Simulation summary

In experiments on Si2V (P6222), the plasma energy is 2.7 eV (optical). At the r2SCAN meta-GGA level, orthorhombic Si₂V [Fddd] shows a mean density of states in a window of roughly ±0.2 eV centred on E_F of 0.423 states/eV per atom, an isotropically averaged Drude plasma energy of 3.162 eV, a directionally averaged resistivity–mean free path product of 17.52 10⁻¹⁶ Ω m² and an energy difference ΔE with respect to the P6422 phase of 25.80 meV atom⁻¹. According to r2SCAN meta-GGA, BaMgB12 [Fm-3m] has an electric field gradient (EFG) V_zz at barium nuclei of 0.00 ×10²¹ V/m², an electric field gradient (EFG) V_zz at magnesium nuclei of 0.00 ×10²¹ V/m², an electric field gradient (EFG) V_zz at boron nuclei of -1.15 ×10²¹ V/m², an electric field gradient asymmetry η at the boron nucleus of 0.10, an absolute value of the nuclear quadrupole coupling constant of boron of 1.13 MHz and a position of the highest-frequency peak in the boron NQR spectrum of 0.567 MHz. According to rVV10, triclinic C₁₇H₁₅NO₄ [P1] (+1% isotropic strain within the (001) plane) (remark: doubtful: the result may have an error that comes from the set-up or the analysis) has a longest C–X distance (X = first-shell neighbor) of 1.519 Å. At the r2SCAN meta-GGA level, He hopping between interstitial positions in corundum Al₂O₃ [R3̄c] (q = 0) shows an E_m (3D) of 2.35 eV. According to HSE06 hybrid DFT, the (101) facet of tetragonal Cu₄PdPt₅ [P4/mmm] (film 10.8 angstroms in thickness) (remark: doubtful: it includes the strain energy of another functional's geometry) has a surface energy γ of 1.8 J/m2. At the r2SCAN+D3(BJ) level, HfSn2S2Se4 [Cm] shows a formation energy from the elements of -0.9 eV per atom. At the r2SCAN+U level, trigonal CoF₆HgZn [P3̄1c] shows an energy above the hull (EAH) of 26 meV atom⁻¹, a theoretical density of 6.12 g/cm³ and a ΔE_f with SOC of -2.165 eV per atom. At the r2SCAN+U+rVV10 level, orthorhombic Br₆CoTl₃ [Cmc2₁] shows a m(Co) of 2.57 Bohr magnetons. According to r2SCAN with HSE06 band edges, F replacing O in rhombohedral O₁₂P₃RbSn₂ [R3̄] (18f lattice site located at 0.03, 0.83, 0.1) has a number of unpaired electrons in the +1 charge state of 0.00, a number of unpaired electrons in the 0 charge state of 1 and a number of unpaired electrons in the -1 charge state of 0.00. At the MACE-MPA-0 (machine-learned potential) level, triclinic Ag₅AlPd [P1] (pressurized to 4 GPa) shows an atomic volume of 16 A^3/atom. According to optB86b-vdW, rhombohedral BO₂Rb [R3̄c] has a calculated bandgap energy of 4.1 eV. At the r2SCAN meta-GGA level, tetragonal Ge₂Ir₂Tb [P4/nmm] shows a ρλ along the worst axis of 46.9 ×10⁻¹⁶ Ω m².